Computed values

Crystal  Symmetry  Method  Wavelength (dip in reflectance) [nm]  Reflectance (dip in reflectance) [%]
ScZr4S8  #166  DFT (r2SCAN)  650  16
KRh2As2  I4/mmm  DFT (r2SCAN)  740  31
CaAu2Si  #63  DFT (r2SCAN)  600  47
SmNiAs  #187  DFT (r2SCAN)  480  26
Y5Te4Se  I4/mmm  r²SCAN+rVV10  440  17
ordered YMg1.5Zn1.5  #160  DFT (r2SCAN)  630  45
SrTcPH  #129  DFT (r2SCAN)  700  28
TiCuAuZn  F-43m  DFT (r2SCAN)  500  37
Y3Ag4Si4  #71  DFT (r2SCAN)  480  37
Th4Sb2AsP  P2/m  r²SCAN+rVV10  620  27
Zr2OsSi2  #127  DFT (r2SCAN)  490  44
Ag2Zn2Ga  #15  DFT (r2SCAN)  600  68
ScTeS  #63  r²SCAN+rVV10  750  28
Ba2ZnGa4Si3  #115  DFT (r2SCAN)  410  56
La2Pd4AuP3  #115  DFT (r2SCAN)  610  41
Y6SbSe5  #12  r²SCAN+rVV10  520  12